First-principles data

We ran PBE on BaFe2P2O8 [P-1] and found that its unit cell volume is 165.6 Å³ and its number of formula units Z is 1.

We ran MACE-MPA-0+D3(BJ) (machine-learned potential) on the cesium zinc chloride CsZnCl₃ [Pm-3m, no. 221] and found that its cell volume is 124.6 Å³ and its number of atoms in the cell is 5.

When the rubidium sodium gold oxide RbNa₂AuO₂ [Pnnm, no. 58] is calculated with r2SCAN, the volume of the unit cell is 225.4 Å³ and the number of formula units Z is 2.

We ran r2SCAN on the barium copper iridium oxide Ba₂CuIrO₆ [I4/m, no. 87] and found that its volume of the conventional unit cell is 266.4 Å³ and its number of formula units Z is 2.

We ran PBEsol+D3 on ordered Mg₀.₅Zn₀.₅O [P3m1, no. 156] and found that its unit cell volume (4 atoms) is 47.30 Å³.

When the Hf-Rh compound Hf₃Rh [Fm-3m, no. 225] is calculated with LDA, the volume of the conventional unit cell is 285.6 Å³ and the number of atoms in the cell is 16.

We ran MACE-MPA-0 (machine-learned potential) on CdZn4Se4Te [Cm] and found that its unit cell volume (20 atoms) is 521.4 Å³ and its volume per atom is 26.07 Å³.

When the tantalum tungsten silicide Ta₂WSi₂ [P4/mbm, no. 127] is calculated with MACE-MPA-0 (machine-learned potential), the unit cell volume (10 atoms) is 147.1 Å³.